Calculated properties

Q: What does DFT (r2SCAN) give for orthorhombic Li2In (Cmcm)?
A: The unit cell volume is 223.3 Å³, the number of atoms in the cell is 12 and the volume per atom is 18.61 Å³.

Q: What does r²SCAN+rVV10 give for rhombohedral Sc4Ga3N7 (R3m)?
A: The unit cell volume (hexagonal axes, Z = 3) is 439.1 Å³.

Q: What does DFT (PBEsol) give for CrBO3 (R-3c)?
A: The unit cell volume (hexagonal axes) is 255.7 Å³, the number of formula units Z is 6 and the volume per atom is 8.523 Å³.

Q: What does DFT (LDA) give for rhombohedral lithium nitrate (R-3c)?
A: The unit cell volume (hexagonal axes, 30 atoms) is 262.5 Å³.

Q: What does DFT (PBEsol) give for rhombohedral Ba2CuO2Br (R-3m)?
A: The unit cell volume (hexagonal axes, 18 atoms) is 454.6 Å³.

Task: estimate the r²SCANh result for orthorhombic SrGeSe2 (Pmc21).
Answer: unit cell volume (Z = 2) 210.1 Å³

Q: What does MACE-MPA-0 (machine-learned potential) give for orthorhombic Ag4Pd (Ccce)?
A: The unit cell volume is 394.3 Å³, the number of formula units Z is 4 and the volume per atom is 19.71 Å³.

Q: What does hybrid DFT (HSE06) give for CaV5O7 (Cmcm)?
A: The unit cell volume (Z = 4) is 534.0 Å³.

Task: estimate the GFN1-xTB (tight binding) result for trigonal W3MoS6Se2 (P3m1).
Answer: unit cell volume (12 atoms) 210.3 Å³

Q: What does hybrid DFT (HSE06) give for orthorhombic CoPTe (Pbca)?
A: The unit cell volume (Z = 8) is 399.9 Å³.

Q: What does DFT (PBEsol) give for rhombohedral HgMoF6 (R-3)?
A: The unit cell volume (hexagonal axes) is 473.7 Å³ and the number of atoms in the cell is 24.

Task: estimate the r²SCAN+rVV10+SOC result for HfZr2C3 (P-3m1).
Answer: unit cell volume 76.75 Å³ and number of atoms in the cell 6